DFT results

formula & symmetry & system & functional & result \\
\hline
ilmenite-type MgSnO₃ & - & - & DFT-r2SCAN & mean longitudinal polar phonon 78 meV \\
Ga₂AlP₂As & Cm, #8 & +0.8% uniaxial strain along [100] & GFN1-xTB (tight binding) & volume 22.5 Å³/atom \\